Simulation summary

According to LDA, Li2RhIn (space group F-43m) has a N(E) within ~0.2 eV of EF of 0.344 states/eV per atom and a mean magnitude of the group velocity on the Fermi surface of 7.704 10⁵ m/s.

At the BLYP level, Zr3Ti3Sn2 (space group P-6m2) shows a N(E) within ~0.2 eV of EF of 1.044 states/eV per atom.

According to optB88-vdW, Sc3MgGa2 (space group P4/mmm) has a N(E) within ~0.2 eV of EF of 0.671 states/eV per atom.

At the mBEEF level, TaPd7 (space group Fm-3m) shows a N(E) within ~0.2 eV of EF of 0.795 states/eV per atom.